DFT results

- amorphous ZrSiO4, Ge on Si's site: HSE (remark: this method missed its lab check; a learned potential made the glass) standard deviation over sites of the vertical charge transition level above the VBM, charge -1 to 0 0.63 eV, standard deviation over sites of the vertical charge transition level above the VBM, charge -2 to -1 0.46 eV
- amorphous silicon-nitrogen (42.9 at.% Si and 57.1 at.% N), P incorporated on the N site: HSE (remark: this method missed its lab check in oxides; a learned potential made the glass; only 3 of 6 sites gave a value) standard deviation over sites of the vertical charge transition level above the VBM, charge 0 to +1 0.50 eV, standard deviation over sites of the vertical charge transition level above the VBM, charge -1 to 0 0.59 eV
- amorphous Ge–O (33.3 at.% Ge and 66.7 at.% O), W incorporated on the Ge site: HSE (remark: this method missed its lab check; a learned potential made the glass; only 2 of 6 sites gave a value) standard deviation over sites of the vertical charge transition level above the VBM, charge 0 to -1 0.36 eV
- amorphous Hf–O (33.3 at.% Hf and 66.7 at.% O), Be incorporated on the Hf site: HSE (remark: this method missed its lab check; a learned potential made the glass; only 2 of 6 sites gave a value) standard deviation over sites of the vertical charge transition level above the VBM, charge -2 to -1 0.04 eV
- amorphous Zr–Al–O (18.2 at.% Zr, 18.2 at.% Al and 63.6 at.% O), Ce incorporated on the Zr site: HSE (remark: this method missed its lab check; a learned potential made the glass) standard deviation over sites of the vertical charge transition level above the VBM, charge 0 to -1 0.14 eV, standard deviation over sites of the vertical charge transition level above the VBM, charge -1 to 0 0.38 eV
- amorphous HfSiO4, Ca on Hf's site: HSE (remark: this method missed its lab check; a learned potential made the glass; only 3 of 6 sites gave a value) standard deviation over sites of the vertical charge transition level above the VBM, charge -2 to -1 0.05 eV
- amorphous La2Si2O7, interstitial O: HSE (remark: this method missed its lab check; a learned potential made the glass) standard deviation over sites of the vertical charge transition level above the VBM, charge -1 to -2 0.61 eV
- amorphous Sn–O (33.3 at.% Sn and 66.7 at.% O), Cu incorporated on the Sn site: HSE (remark: this method missed its lab check; a learned potential made the glass; often inside a band) standard deviation over sites of the vertical charge transition level above the VBM, charge -1 to -2 0.40 eV
- amorphous La–Al–O (20 at.% La, 20 at.% Al and 60 at.% O), B incorporated on the Al site: HSE (remark: this method missed its lab check; a learned potential made the glass) standard deviation over sites of the vertical charge transition level above the VBM, charge +1 to 0 0.25 eV
- amorphous Al–Si–O (25 at.% Al, 12.5 at.% Si and 62.5 at.% O), N interstitial defect: HSE (remark: this method missed its lab check; a learned potential made the glass; HSE06 spreads holes too much in silica) standard deviation over sites of the vertical charge transition level above the VBM, charge +1 to 0 0.60 eV, standard deviation over sites of the vertical charge transition level above the VBM, charge 0 to -1 0.40 eV, standard deviation over sites of the vertical charge transition level above the VBM, charge -1 to 0 0.36 eV